Simulation summary

Task: estimate the r²SCAN result for Ru2P (Pnma).
Answer: principal EFG component Vzz at the P site 2.99 ×10²¹ V/m² and EFG asymmetry parameter η at the P site 0.41